Simulation summary

Task: estimate the r²SCAN result for the La_Zr-Ta_Hf associate in ordered Hf0.5Zr0.5O2 (No. 7) (chemically ordered alloy) (remark: some electrons of La_Zr–Ta_Hf(-4) may be the host's own).
Answer: transition level above valence band (-1/-4) 4.35 eV

Q: What does HSE give for the point defect Co_i in hexagonal silver cobalt oxide (No. 194)?
A: The transition level above valence band (+1/0) is 0.78 eV and the transition level below conduction band (+1/0) is 1.98 eV.

Q: What does HSE give for C vacancy in RbC4N5 (P21/c)?
A: The transition level above valence band (+1/0) is 0.94 eV, the transition level below conduction band (+1/0) is 4.05 eV, the transition level above valence band (0/-1) is 4.18 eV and the transition level below conduction band (0/-1) is 0.81 eV.

Experiment gives Ga2O3 (β, C2/m) a defect level above the valence band of 1.05 eV (for Mg, acceptor, peak specific to Mg doping, approximate, PICTS).
Task: estimate the r²SCAN result for Mg on Ga's site in beta-Ga2O3 (C2/m).
Answer: transition level above valence band (0/-1) 0.24 eV